Simulation summary

| compound | symmetry | system | functional | result |
|---|---|---|---|---|
| MgB<sub>9</sub>N | R-3m, #166 | Vac<sub>B</sub> defect, Wyck. 18h, x/a = 0.11, y/b = 0.89, z/c = 0.54 | r2SCAN with HSE06 band edges | emission bandwidth at 300 K for hole capture by a center of charge -2 0.47 eV |
| GeSiO<sub>4</sub> | P3<sub>1</sub>21, #152 | O<sub>i</sub> defect | r2SCAN with HSE06 band edges | emission bandwidth at 300 K for hole capture by a center of charge -1 0.88 eV |